Computed values

According to r2SCAN+rVV10, HgGaSCl (space group P3m1) has an electric field gradient Vzz at Ga of -5.31 ×10²¹ V/m², a quadrupole asymmetry parameter for gallium of 0.00, a Ga NQCC (absolute value) of 22.0 MHz, a max. NQR freq. (Ga) of 11.0 MHz, an electric field gradient Vzz at S of -7.21 ×10²¹ V/m² and a quadrupole asymmetry parameter for sulfur of 0.00.